Computed values

DFT-r2SCAN gives monoclinic silver(I) metaphosphate [P21/c, no. 14] a mean Bader charge on silver atoms of 0.75 e, a mean Bader charge on phosphorus atoms of 3.85 e and a mean Bader charge on oxygen atoms of -1.53 e. r2SCAN+rVV10 gives Hf2Ge(101) (I4/mcm) grown on AgCuS(100) (Cmcm) (remark: this method failed a lab check: work of separation) an ideal work of separation of 2.46 J/m². r2SCAN+rVV10 gives Zr2InBi2 [P4/mbm] a resistivity × MFP, worst axis of 32.5 ×10⁻¹⁶ Ω m². DFT-r2SCAN predicts that monoclinic ScPd8Sb2 [C2/m, no. 12] has an average atomic basin volume of scandium from Bader analysis of 10.1 Å3, an average atomic basin volume of palladium from Bader analysis of 17.2 Å3 and an average atomic basin volume of antimony from Bader analysis of 17.8 Å3.